Simulation summary

compound; symmetry; case; functional; remark; result; measured
α-BaTiP2O8; -; conduction electrons; HSE06+SOC; -; "thermoelectric power at 300 K and a carrier density of 1e+18 cm⁻³ -726 μV K⁻¹; thermoelectric power at 300 K and a carrier density of 1e+19 cm⁻³ -528 μV K⁻¹; thermoelectric power at 300 K and a carrier density of 1e+20 cm⁻³ -330 μV K⁻¹; thermoelectric power at 300 K and a carrier density of 1e+21 cm⁻³ -133 μV K⁻¹"; -
Cu4NiHf; F-43m; -; r2SCAN; -; "elastic tensor component C11 264 GPa; elastic tensor component C12 126 GPa; elastic tensor component C44 63.9 GPa"; -
Al3BS6; Pmn21; -; r2SCAN; -; mean atomic volume 22 Å3/atom; -
RhCa6Sb2; P-62m; -; r²SCAN+rVV10; -; "elastic tensor component C11 74.3 GPa; elastic tensor component C12 28.8 GPa; elastic tensor component C13 25.9 GPa; elastic tensor component C33 68.1 GPa; elastic tensor component C44 27.4 GPa"; -
Ni2P; Fm-3m; -; r2SCAN; metallic, and in good metals electrons carry most of the heat; "electronic part of the thermal conductivity at 300 K derived from the electrical resistivity via the W–F law 72 W/(m·K); K/G 3.20; longitudinal acoustic velocity 6.37 km/s; transverse wave speed cT 2.99 km/s; average sound velocity 3.36 km/s; Debye temperature TD 441 K; minimum lattice contribution to the thermal conductivity 1.3 W/(m·K)"; -
AlSr2AsO6; Fm-3m; -; vdW-DF-cx; -; calculated band gap 1.4 eV; -
Na2HfSnTe4; P2/m; -; HSE06; -; calculated band gap 0.3 eV; -
RuBaSi; Cmcm; -; r²SCAN+rVV10; -; "magnetic moment on the barium atom 0.03 μ_B; magnetic moment on the ruthenium atom -0.03 μ_B"; -
Pb5Ge3O11; P3; -; vdW-DF-cx; -; "unit cell dimension a 10.222 Å; lattice constant c 10.686 Å"; a = 10.19, c = 10.624 Å (ferroelectric, trigonal P3)
SrBiO3; C2/m; electrons; r²SCAN+SOC; The undoped crystal's own electrons and holes change the coefficient by 10 μV/K or more up to 10¹⁸ per cm³ at 600 K and up to 10¹⁹ at 900 K, and the second set's often at heavier doping and lower temperature too. Those values hang on the gap, and on giving electrons and holes the same relaxation time. r2SCAN usually makes a gap too narrow. HSE06 gives these bands a gap of 0.97 eV; "maximum power factor divided by relaxation time at 300 K 5.7 ×10¹⁰ W/(m K² s); maximum power factor divided by relaxation time at 600 K 20 ×10¹⁰ W/(m K² s); maximum power factor divided by relaxation time at 900 K 38 ×10¹⁰ W/(m K² s)"; -
PdCaBa2; Pnna; -; r2SCAN; -; "mean Bader charge on barium atoms 0.83 e; mean Bader charge on calcium atoms 0.54 e; mean Bader charge on palladium atoms -2.20 e"; -
RhCoAs2; P21/m; -; PET-OMat-S (machine-learned potential); -; frequency of the lowest Γ-point optical mode (negative values denote imaginary frequencies) 99.50 1/cm; -
CoTi2O10P2; P21/c; -; Boltzmann equation in the hybrid HSE06; without scattering by spins; "κL,max/κL,min at 300 K (HSE06, BTE) 1.34; HSE06 Boltzmann-transport lattice thermal conductivity κl along the poorest-conducting direction at 300 K 4.08 W/(m·K); average lattice thermal conductivity at 300 K (HSE06) 4.61 W/(m·K)"; -
SnAlMo3Nb3; R3; -; r2SCAN; -; DOS near EF (about ±0.2 eV) 0.619 states/eV per atom; -
R-3m Bi2Te2Se(0001) on P3121 Te(10-10); -; -; r²SCAN+rVV10; -; "work of separation per unit area 0.23 J/m2; shortest nearest-neighbor distance across the interface 3.53 Å"; -
Li3GdB2O6; P21/c; -; r2SCAN; -; "elastic tensor component C11 166 GPa; elastic tensor component C12 78.0 GPa; elastic tensor component C13 52.9 GPa; elastic tensor component C22 113 GPa; elastic tensor component C23 49.1 GPa; elastic tensor component C33 152 GPa"; -
ordered chalcopyrite zinc tin phosphide; -; [001] axis strained uniaxially by -0.8%; PET-OMat-S (machine-learned potential); -; "energy difference ΔE with respect to the unstrained lattice 0.289 meV atom⁻¹; uniaxial stress σ (positive in tension) -0.521 GPa"; -
Bi2Ca2Se5; P-3m1; p-type carriers; HSE06+SOC; -; "thermoelectric power at 600 K and a carrier density of 1e+18 cm⁻³ 500 μV K⁻¹; thermoelectric power at 600 K and a carrier density of 1e+19 cm⁻³ 306 μV K⁻¹; thermoelectric power at 600 K and a carrier density of 1e+20 cm⁻³ 127 μV K⁻¹"; -
InNaRb2Sb2; Ibam; -; r²SCAN+rVV10; -; "mean Bader charge on rubidium atoms 0.74 e; mean Bader charge on sodium atoms 0.79 e; mean Bader charge on indium atoms 0.40 e; mean Bader charge on antimony atoms -1.33 e"; -
BiAu2Sb3; R-3; -; HSE06 with spin-orbit coupling; -; calculated band gap 0.0 eV; -
γ-lead tetragermanate; -; -; r2SCAN; -; "effective mass mn* for electrons 7° away from the c axis 0.83 m_e; effective electron mass at 7° to the a* axis 8.6 m_e; electron effective mass along [010] 21 m_e"; -
CsSnSbF6; P3; -; r2SCAN; -; "energy above the hull (EAH) 29 meV atom⁻¹; cohesion energy 3.93 eV per atom; density 4.37 g/cm³; energy of formation including the spin-orbit interaction -2.611 eV per atom"; -
YbMg2Sb2; P-3m1; electrons; r²SCAN+SOC; The undoped crystal's own electrons and holes change the coefficient by 10 μV/K or more up to 10²⁰ per cm³ at 300 K, up to 10²⁰ at 600 K and up to 10²¹ at 900 K, and the second set's often at heavier doping and lower temperature too. Those values hang on the overlap, and on giving electrons and holes the same relaxation time. r2SCAN can close a real gap. HSE06 gives these bands a gap of 0.65 eV; "thermoelectric power at 600 K and a carrier density of 1e+18 cm⁻³ -76 μV K⁻¹; thermoelectric power at 600 K and a carrier density of 1e+19 cm⁻³ -76 μV K⁻¹; thermoelectric power at 600 K and a carrier density of 1e+20 cm⁻³ -75 μV K⁻¹; thermoelectric power at 600 K and a carrier density of 1e+21 cm⁻³ -59 μV K⁻¹"; -
CuSi2P3; Cc; -; HSE06+SOC; -; "thermoelectric power of the undoped crystal at 600 K -148 μV K⁻¹; thermoelectric power of the undoped crystal at 900 K -121 μV K⁻¹"; -
α-quartz silicon dioxide; P3221; complex of a B substitutional on Si and Na at an interstitial site; HSE06; -; "total magnetization for charge state q = +1 1 μ_B; total magnetization for charge state q = 0 0 μ_B"; -
KCl2(010) surface; C2/m; 8.7 Å thick layer; r2SCAN; -; surface ionization potential 6.2 eV; -
monolayer SnO on VN(100); -; -; r²SCAN+rVV10; -; "unrelaxed W_sep 0.533 J/m2; interfacial separation d_int 2.941 Å; contact work function 3.775 eV; change in E_vac after adding the 2D layer -0.166 eV"; -
ZnCdTe2; Pmc21; -; LDA+U; -; maximum phonon frequency at Γ (simulation cell) 187.9 1/cm; -
Bi2ScNaO6; R3; Te substitutional on Bi (site 1 of 2), substitution level 1/8; r2SCAN; -; "unit cell dimension a 5.593 Å; lattice constant c 15.53 Å; avg. dopant–NN distance (6 neighbors) 1.955 Å; relative change in mean atomic volume -0.103 %"; -
Li4PdYb; F-43m; -; r2SCAN; -; frequency of the lowest Γ-point optical mode (negative values denote imaginary frequencies) -77.78 1/cm; -
Ga2Pt8Ge; C2/m; -; r2SCAN; -; "principal component of the electric field gradient at the gallium site 6.59 ×10²¹ V/m²; ηQ(Ga) 0.30; magnitude of the Ga quadrupole coupling constant 27.3 MHz; frequency of the uppermost Ga NQR line 13.8 MHz; principal component of the electric field gradient at the germanium site -2.36 ×10²¹ V/m²"; -
IrAg2Sr2O6; C2/m; 193Ir Mössbauer parameters; r2SCAN; -; Ir IS vs. Ir metal 0.71 mm/s; -